First-principles data

Pb4Mg2S3Se3 (C2/m), on the lattice of Pb4Cd2S3Se3 | MACE-MPA-0 (machine-learned potential) | lowest optical phonon at the zone centre (negative if imaginary): -108.9 cm⁻¹
LaYIrGa (Amm2), (010) surface, 4.2 Å film | BEEF-vdW (remark: doubtful: it includes the strain energy of another functional's geometry) | surface energy: 0.88 J/m2
Nb2VRh (P4/mmm) | revTPSS | calculated band gap: 0.00 eV
CeCdSn2 (P4/mmm) | r2SCAN | reflectance (450 nm): 58 % | reflectance (550 nm): 65 % | reflectance (633 nm): 65 % | reflectance (650 nm): 65 %
NiRh2ZnC (P4/mmm) | r2SCAN | colour CIELAB (L*): 81 | colour CIELAB (a*): 1 | colour CIELAB (b*): 7 | colour CIELAB (C*): 7
V6Cr5Co (Immm) | r²SCAN+rVV10 | volume: 12.3 Å³/atom
Ba3SrSn2O6 (P-3m1), electrons in the conduction band | r²SCAN+SOC | Seebeck coefficient at 900 K (doping 1e+18 per cm³): -688 μV/K | Seebeck coefficient at 900 K (doping 1e+19 per cm³): -490 μV/K | Seebeck coefficient at 900 K (doping 1e+20 per cm³): -299 μV/K | Seebeck coefficient at 900 K (doping 1e+21 per cm³): -145 μV/K
Y3Au4Ge4 (Immm) | r2SCAN | electrons per atom (filled shells, Ge 4p): 3.2 | band centre from the Fermi level (filled shells, Ge 4p): -3.49 eV
SmNi2P2 (I4/mmm) | r2SCAN | reflectance (450 nm): 44 % | reflectance (550 nm): 45 % | reflectance (633 nm): 47 % | reflectance (650 nm): 48 %
Sc4PdNi2Cu (R-3m), +1% biaxial strain in the (10-10) plane | MACE-MPA-0 (machine-learned potential) | volume: 17.1 Å³/atom
Sr2PtH4 (I4/mmm), +1% biaxial strain in the (001) plane | optB88-vdW | lowest optical phonon at the zone centre (negative if imaginary): 82.55 cm⁻¹
Bi12SnO20 (I23) | r2SCAN | strongest Raman line: 317 cm-1 | strongest Raman line percent of area: 25 | strongest Raman line efficiency: 860 ×10⁻⁹ per cm per sr | total Raman efficiency: 3500 ×10⁻⁹ per cm per sr | mean electronic permittivity: 5.72
RbTlInCl6 (P312) | r²SCAN+rVV10 | quadrupole coupling size (Cl): 19.9 MHz | highest NQR line (Cl): 11.1 MHz
Pr2MgGe2 (P4/mbm) | r2SCAN | bulk modulus: 69 GPa
HfMnAs2 (P-3m1) | r2SCAN (remark: the magnetic order is undecided) | largest atomic moment: 3.98 μB | magnetisation: 0.65 T | size of the spin polarisation at Fermi level: 3 % | lead of parallel spins over the best other order: 2 meV per magnetic atom
CaIrBN (P4/nmm) | r2SCAN | energy of formation: -0.96 eV/atom